When Sc2GeS (space group I-42d) is calculated with BEEF-vdW, the conventional cell volume is 435.3 Å³ and the number of formula units Z is 4.

We ran r²SCAN on LuNiBC (space group P4/nmm) and found that its conventional cell volume is 90.80 Å³ and its number of atoms in the cell is 8.

When c-BN is calculated with r²SCAN, the cell volume V is 47.04 Å³, the number of formula units Z is 4 and the volume per atom is 5.880 Å³.

When C40 NbSi2 (space group P6_222) is calculated with PET-OMAD-S (machine-learned potential), the conventional cell volume is 129.6 Å³ and the number of formula units Z is 3.

When CuZnHgBS4 (space group I-4) is calculated with SevenNet-l3i5 (machine-learned potential), the unit cell volume is 295.2 Å³, the number of formula units Z is 2 and the volume per atom is 18.45 Å³.

We ran rVV10 on AlSnTe3 (space group P-31m) and found that its unit cell volume (Z = 2) is 332.6 Å³.

When ordered InP0.5As0.5 (space group R3m) is calculated with GGA-PBE, the conventional cell volume (hexagonal axes) is 336.1 Å³, the number of atoms in the cell is 12 and the volume per atom is 28.01 Å³.

We ran r2SCAN+rVV10 on ordered Cd0.25Hg0.375Zn0.375S (space group P3m1) and found that its unit-cell volume (16 atoms) is 367.7 Å³.

We ran PET-OMAD-S (machine-learned potential) on Na3PSe4 (space group P-421c) and found that its unit cell volume (16 atoms) is 378.6 Å³ and its volume per atom is 23.66 Å³.

When Mg2ZnGa (space group P4/mmm) is calculated with r²SCAN, the unit cell volume is 71.96 Å³, the number of formula units Z is 1 and the volume per atom is 17.99 Å³.

When BaSO4 (space group I41/amd) is calculated with PET-OMAD-S (machine-learned potential), the conventional cell volume (24 atoms) is 384.0 Å³.

When Mn2TiS4 (space group Cm) is calculated with GGA-PBEsol, the cell volume is 197.3 Å³ and the number of atoms in the cell is 14.